[r²SCAN+D3(BJ)] C₆H₄F₄Br₂N₂ in P1̄, #2: unit cell volume = 239.8 Å³, number of atoms in the cell = 18
[r²SCAN+rVV10] Ba₂NdAlO₅ in P2₁, #4: cell volume V (Z = 2) = 296.6 Å³
[DFT-HSE06] Lu₂Sc₄TaO₁₂ in P1, #1: unit cell volume (19 atoms) = 225.5 Å³, volume per atom = 11.87 Å³
[MACE-MPA-0 (machine-learned potential)] Hf₂Zr₂CN in C2, #5: volume of the conventional unit cell (12 atoms) = 196.0 Å³, volume per atom = 16.33 Å³
[EAM (force field)] CoNiCuPd in Pmm2, #25: conventional cell volume (8 atoms) = 98.81 Å³, volume per atom = 12.35 Å³
[PET-OMat-S (machine-learned potential)] ScGaAl₂N₄ in P3m1, #156: unit cell volume (8 atoms) = 95.11 Å³
[DFT-PBEsol] CuTa3O8 in Pmmn: unit cell volume (24 atoms) = 311.7 Å³, volume per atom = 12.99 Å³
[DFT-PBEsol] MnS (manganese(II) sulfide) in Fm3̄m, #225 (remark: not the ground state): conventional cell volume = 122.3 Å³, number of atoms in the cell = 8
[DFT-PBEsol] Ti₃TaNb₂GeSi₂ in Amm2, #38: volume of the unit cell = 282.2 Å³, number of atoms in the cell = 18
[MACE-MPA-0 (machine-learned potential)] Si₃Ge₃N₈ in Pm, #6: cell volume V = 162.1 Å³, number of formula units Z = 1, volume per atom = 11.58 Å³
[HSE06+D3(BJ)] In₆Te₂Se₃S in P3m1, #156: conventional cell volume = 352.6 Å³, number of atoms in the cell = 12
[SevenNet-0 (machine-learned potential)] LiInTaNbN₄ in F222, #22: unit cell volume (Z = 4) = 352.2 Å³